Calculated properties

Within r²SCAN with HSE06 band edges, a vacant vanadium site (Va_V) in ScVO4 (Cmcm) (remark: further charges may be stable) is found to have a zero-phonon transition energy for hole capture by the q = -1 defect of 2.56 eV, a relaxation energy E_rel (hole capture, initial charge -1) of 1.47 eV, an average phonon energy ⟨ħω⟩ for hole trapping at a defect of charge -1 of 42 meV, a Huang–Rhys factor S (lower bound, hole capture, q = -1) of 35.0, a classical activation energy for non-radiative capture of a hole by the defect with charge -1 of 0.20 eV and a luminescence band maximum for radiative capture of a hole by the defect with charge -1 of 1.09 eV.
Within r²SCAN with HSE06 band edges, a vacant Ag site (VAg) in AgNO3 (R3c) (remark: further charges may be stable) is found to have a zero-phonon energy for electron capture at a centre of charge 0 of 2.23 eV, a Franck–Condon shift for electron capture at charge 0 of 0.87 eV, a mean phonon energy of the q → q − 1 electron-capture transition with q = 0 of 69 meV, a classical activation energy for non-radiative electron capture by a centre of charge 0 of 0.54 eV, an E_em (radiative e⁻ capture, initial charge 0) of 1.37 eV and a 300 K emission peak width (FWHM) for capture of a CBM electron by the 0 charge state of 0.62 eV.
Within r²SCAN with HSE06 band edges, a vacant O site (VO) in LiScO2 (I4_1/amd) (remark: further charges may be stable) is found to have a zero-phonon transition energy for hole capture by the q = +1 defect of 3.24 eV, an average phonon energy ⟨ħω⟩ for hole trapping at a defect of charge +1 of 61 meV and a luminescence band maximum for radiative capture of a hole by the defect with charge +1 of 2.05 eV.
Within r²SCAN+rVV10 with HSE06 band edges, F on Se's site in Rb3GePSe7 (P-1) (site 2i at 0.46 0.08 0.28) is found to have a zero-phonon transition energy for hole capture by the q = 0 defect of 1.21 eV, a relaxation energy E_rel (hole capture, initial charge 0) of 0.72 eV, an average phonon energy ⟨ħω⟩ for hole trapping at a defect of charge 0 of 20 meV, a Huang–Rhys factor S (lower bound, hole capture, q = 0) of 36.3, a classical activation energy for non-radiative capture of a hole by the defect with charge 0 of 0.08 eV and a luminescence band maximum for radiative capture of a hole by the defect with charge 0 of 0.48 eV.
Within r²SCAN with HSE06 band edges, an O interstitial (O_i) in Lu2SiO5 (P2_1/c) (remark: further charges may be stable) is found to have a zero-phonon energy for electron capture at a centre of charge 0 of 3.72 eV and a Franck–Condon shift for electron capture at charge 0 of 3.96 eV.
Li at the Sr position (LiSr) in Sr3TeS2 (Immm) (2a (0, 0, 0)) was studied in r²SCAN+rVV10 with HSE06 band edges (remark: further charges may be stable), where its zero-phonon energy for electron capture at a centre of charge 0 equals 2.31 eV, its Franck–Condon shift for electron capture at charge 0 equals 0.43 eV, its mean phonon energy of the q → q − 1 electron-capture transition with q = 0 equals 22 meV, its lower limit on the Huang–Rhys factor for electron capture by a center of charge 0 equals 19.7, its classical activation energy for non-radiative electron capture by a centre of charge 0 equals 2.08 eV and its E_em (radiative e⁻ capture, initial charge 0) equals 1.88 eV.
Within r²SCAN with HSE06 band edges, P on the Ga site (PGa) in ordered Ga0.5Al0.5P (P-4m2) is found to have a zero-phonon energy for electron capture at a centre of charge +2 of 1.25 eV, a Franck–Condon shift for electron capture at charge +2 of 0.29 eV, a mean phonon energy of the q → q − 1 electron-capture transition with q = +2 of 37 meV, a lower limit on the Huang–Rhys factor for electron capture by a center of charge +2 of 7.9, a classical activation energy for non-radiative electron capture by a centre of charge +2 of 0.79 eV and an E_em (radiative e⁻ capture, initial charge +2) of 0.96 eV.
A vacant W site (VW) in Li4WO5 (P-1) was studied in r²SCAN with HSE06 band edges, where its zero-phonon energy for electron capture at a centre of charge 0 equals 2.78 eV and its classical activation energy for non-radiative electron capture by a centre of charge 0 equals 0.00 eV.